{"compound": "Re2WIrCu2S8", "space_group": "I-42m", "method": "r²SCAN", "unit cell volume (Z = 8) [Å³]": 1878, "volume per atom [Å³]": 16.77}
{"compound": "AcMgGeI", "space_group": "C2/m", "method": "rev-vdW-DF2", "unit cell volume [Å³]": 533.9, "number of formula units Z": 4}
{"compound": "VWC", "space_group": "P21212", "method": "r²SCAN", "unit cell volume (Z = 4) [Å³]": 139.6}
{"compound": "NaZnO4", "space_group": "P2/m", "method": "GGA-PBEsol", "unit cell volume (6 atoms) [Å³]": 64.18, "volume per atom [Å³]": 10.70}
{"compound": "IrRuSr4O8", "space_group": "C2/m", "method": "SevenNet-0 (machine-learned potential)", "unit cell volume [Å³]": 398.0, "number of formula units Z": 2, "volume per atom [Å³]": 14.21}
{"compound": "V3Ge", "space_group": "P4/mmm", "method": "r2SCAN+SOC", "unit cell volume (4 atoms) [Å³]": 53.27}
{"compound": "Ra3Al2O6", "space_group": "P-1", "method": "r²SCAN", "unit cell volume [Å³]": 211.4, "number of formula units Z": 1, "volume per atom [Å³]": 19.22}
{"compound": "CsCaBr3", "space_group": "Cmcm", "method": "GGA-PBEsol", "unit cell volume (Z = 4) [Å³]": 693.8}
{"compound": "ordered Ge0.5Si0.5O2", "space_group": "P-42_1m", "method": "rigid-ion Morse (force field)", "unit cell volume (12 atoms) [Å³]": 106.6}
{"compound": "Pd3TeSe5", "space_group": "P3m1", "method": "r2SCAN+rVV10", "unit cell volume (9 atoms) [Å³]": 185.4}
{"compound": "TiInSe2", "space_group": "P-6m2", "method": "r²SCAN", "unit cell volume [Å³]": 95.92, "number of formula units Z": 1}
{"compound": "Ag2Ni2Mn3FePd2P6O24", "space_group": "C2", "method": "r2SCAN+U", "unit cell volume [Å³]": 918.4, "number of atoms in the cell": 80, "volume per atom [Å³]": 11.48}
{"compound": "CdPbO2", "space_group": "P4/mmm", "method": "r²SCAN", "unit cell volume [Å³]": 61.89, "number of formula units Z": 1}
{"compound": "InGa2As3", "space_group": "R3", "method": "vdW-DF-C09", "unit cell volume (hexagonal axes) [Å³]": 905.8, "number of formula units Z": 6}
{"compound": "MgHg5S6", "space_group": "Cm", "method": "GGA-PBE", "unit cell volume (Z = 2) [Å³]": 629.6}
{"compound": "BiIn5Se", "space_group": "P2_1/m", "method": "r2SCAN+rVV10", "unit cell volume (Z = 8) [Å³]": 1591}
{"compound": "LiNaCs2TeSe", "space_group": "I2_12_12_1", "method": "GGA-PBEsol", "unit cell volume [Å³]": 809.2, "number of atoms in the cell": 24}
{"compound": "NiPdGe", "space_group": "P6_3/mmc", "method": "PET-OMat-S (machine-learned potential)", "unit cell volume [Å³]": 82.95, "number of formula units Z": 2, "volume per atom [Å³]": 13.82}
{"compound": "HfSn2GeP4", "space_group": "Cm", "method": "r2SCAN+D3(BJ)", "unit cell volume [Å³]": 411.2, "number of atoms in the cell": 16}
{"compound": "WTaC2", "space_group": "R-3m", "method": "PET-OMat-S (machine-learned potential)", "unit cell volume (hexagonal axes) [Å³]": 130.1, "number of formula units Z": 3}
{"compound": "ordered AlP0.625As0.375", "space_group": "Pm", "method": "GGA-PBE", "unit cell volume (16 atoms) [Å³]": 349.0}
{"compound": "Ba8Te3SeH8", "space_group": "C2/m", "method": "GGA-PBEsol", "unit cell volume (40 atoms) [Å³]": 1000}
{"compound": "Pd4Y3Ca", "space_group": "P4/mmm", "method": "r²SCAN", "unit cell volume [Å³]": 171.4, "number of atoms in the cell": 8}
{"compound": "Al2CuCo", "space_group": "Cmme", "method": "DFT-LDA", "unit cell volume (16 atoms) [Å³]": 187.6}
{"compound": "Ti3TaC2N2", "space_group": "R-3m", "method": "GFN1-xTB (tight binding)", "unit cell volume (hexagonal axes) [Å³]": 219.2, "number of formula units Z": 3}
{"compound": "AcBr3", "space_group": "P6_3/m", "method": "r2SCAN+rVV10", "unit cell volume [Å³]": 266.2, "number of formula units Z": 2}
{"compound": "C22H18Cl2N2Pd", "space_group": "P-1", "method": "rVV10", "unit cell volume (45 atoms) [Å³]": 455.4}
{"compound": "CuCo2Hf", "space_group": "P4/mmm", "method": "GGA-PBEsol", "unit cell volume (4 atoms) [Å³]": 50.22, "volume per atom [Å³]": 12.55}
{"compound": "InPt6Rh", "space_group": "C2/m", "method": "r²SCAN", "unit cell volume (16 atoms) [Å³]": 249.9}
{"compound": "ZnNiBa2", "space_group": "R3m", "method": "r²SCAN", "unit cell volume (hexagonal axes, 12 atoms) [Å³]": 429.3}
{"compound": "CoMoSi", "space_group": "F-43m", "method": "GGA-PBEsol", "unit cell volume (12 atoms) [Å³]": 165.5}
{"compound": "Ta2Ca2O7", "space_group": "Fd-3m", "method": "r²SCAN", "unit cell volume [Å³]": 1135, "number of formula units Z": 8}